Computed values

YPt6Cu [P4/mmm] / r2SCAN / ε2^inter(0.5 eV): 76 / ε2^inter(0.75 eV): 70 / ε2^inter(1 eV): 51 / ε2^inter(1.25 eV): 38 / ε2^inter(1.5 eV): 28 / ε2^inter(2 eV): 22
Pb5S2SeTe2 [R-3m] / PBEsol / electron band mass: 0.12 m0
Sr2Ru2CP2 [C2/m] / r2SCAN / real dielectric function ε1(633 nm): 4.7 / dielectric loss factor ε″ at 633 nm wavelength: 13
BaPdPtO6 [P312], at 600 K / r2SCAN / median speed of the phonons responsible for heat conduction along the easiest heat-flow direction: 1.8 km s⁻¹ / median relaxation time of heat-carrying phonons along the highest-κ direction: 3.3 ps
Nb2Ni9Au [P4/mmm] / r2SCAN / niobium 4d occupation number per atom: 4.4 / DOS-weighted average of E − EF over occupied Nb 4d states: -3.61 eV / nickel 3d occupation number per atom: 8.8 / DOS-weighted average of E − EF over occupied Ni 3d states: -2.13 eV / gold 5d occupation number per atom: 9.7 / DOS-weighted average of E − EF over occupied Au 5d states: -5.06 eV
BaRuZn3 [Pm-3m] / r2SCAN / real dielectric function ε1(633 nm): 1.5 / dielectric loss factor ε″ at 633 nm wavelength: 8.4
TaMoCo4Al2 [P4/mmm], -0.75% biaxial strain in the (001) plane / PBEsol / cell parameter a: 4.099 angstrom / c lattice constant: 5.936 angstrom / calculated density: 9.435 g cm⁻³ / average nearest-neighbor distance: 2.525 angstrom / d_min(Mo–first shell): 2.519 angstrom / distance from Mo to its farthest first-shell neighbor: 2.519 angstrom
NH4V(HPO3)2 [Cmc2_1] / r2SCAN+U+rVV10 and HSE06 / peak electromechanical coupling k² of the shear thickness mode: 4.3 % / max. e31,f (clamped film): 0.16 C/m2 / maximum harvesting FOM (e31,f)²/(ε_0ε_r): 0.55 GPa
CsRbSnS3 [C2/m] / HSE06 / computed electronic band gap: 3.48 eV
Y4CuAg2Zn [R-3m] / r2SCAN / elastic stiffness constant C11: 118 GPa / elastic stiffness constant C12: 50.6 GPa / elastic stiffness constant C13: 45.2 GPa / elastic stiffness constant C33: 123 GPa / elastic stiffness constant C44: 30.5 GPa / elastic stiffness constant C14: -4.2 GPa
LaYGa2O6 [Pmn2_1] / r2SCAN+rVV10 / mean atomic volume: 11.4 Å³ per atom
kesterite Ag2ZnSnTe4, Zn_Sn center, in the growth that favours it most / r2SCAN+rVV10 with HSE06 band edges (remark: further charges may be stable) / defect formation energy at the valence band maximum (q = 0): 1.32 eV / defect formation energy at the valence band maximum (q = -1): 1.35 eV / defect formation energy at the valence band maximum (q = -2): 1.64 eV
TlNO2 [P3121] / r2SCAN / clamped-ion dielectric permittivity ε(∞): 4.10 / ionic dielectric constant: 18.3 / refraction index: 2.03 / Δn: 0.031 / R (below Eg): 0.115 / high-frequency polarizability α∞: 7.97 Å³ per formula unit
Pd6BiSb [P4/mmm] / r2SCAN / DOS at EF: 0.88 per eV per atom
Ba3P2 [P-3m1] / PBEsol / lowest q = 0 optical phonon frequency ν_opt (minus sign if imaginary): 68.13 cm⁻¹
Tb0.8B0.2O1.5 in contact with 4H-SiC / dielectric-dependent PBE0 (remark: a learned potential made the glass; 4f levels left out) / computed gate dielectric bandgap: 5.891 eV